DFT results

At the r2SCAN level, Zr$_{5}$Fe$_{4}$Pd (space group P4/mmm) shows a net moment of 0.00 μB per atom. According to r2SCAN, Y2ScRh4Ge3 (space group P-4m2) has a resistivity times mean free path along worst axis of 26.2 ×10⁻¹⁶ Ω m².